First-principles data

| Formula | Symmetry | System | Functional | Result |
|---|---|---|---|---|
| Ca3Pd7Al2 | R-3m | - | r2SCAN | convex hull distance ΔE_hull 0.0 meV per atom; atomization energy per atom 4.32 eV/atom; electronic DOS g(EF) 0.35 per eV per atom; Sommerfeld parameter γ from the bare DOS at EF 9.8 mJ/(mol K²); mass density 6.92 g/cm^3 |
| tetragonal Ni3GeTe4 | #121 | - | PBEsol+DMFT | electronic specific heat coefficient 19.960 mJ/(mol K²) |
| hexagonal Nb2CaCN2 | #194 | - | r2SCAN, harmonic, at constant volume | lattice specific heat at 298 K in the harmonic approximation (r2SCAN) 114.0 J/(mol K) |
| cubic In3Ho | #221 | - | r2SCAN | CV at 50 K 56.0 J/(mol K); CV at 100 K 84.8 J/(mol K); CV at 200 K 95.6 J/(mol K); CV at 298 K 98.0 J/(mol K); CV at 600 K 99.2 J/(mol K); CV at 1000 K 99.6 J/(mol K) |
| cubic Ni2V3N | #213 | double counting: fixed, bands: pbesol, kelvin: 600 | PBEsol+DMFT at 600 K with a fixed double counting | relative DMFT spectral weight of the magnetic ions at the poorer gap edge (taken as 0 for no gap or a gap set by a wide band) 0.00 %; electronic heat capacity coefficient by DMFT 20.4 mJ/(mol K²) |
| tetragonal PtNiSi4 | #123 | - | PBEsol+DMFT | electronic specific heat coefficient 4.500 mJ/(mol K²) |
| monoclinic PaCrO5 | #14 | - | harmonic phonons (r2SCAN, with PBEsol+U's Born charges) | ω_upper/ω_lower of the lowest phonon gap (r2SCAN, 1 if none) 1.06; zero-point vibrational energy (ZPVE) from the r2SCAN meta-GGA 68.7 meV per atom; S_vib(298 K, r2SCAN) 139.3 J/(mol K); lattice specific heat at 298 K in the harmonic approximation (r2SCAN) 132.3 J/(mol K) |
| monoclinic PtAg3F7 | #8 | - | r2SCAN | CV at 50 K 91 J/(mol K); CV at 100 K 152 J/(mol K); CV at 200 K 213 J/(mol K); CV at 298 K 240 J/(mol K); CV at 600 K 264 J/(mol K); CV at 1000 K 271 J/(mol K) |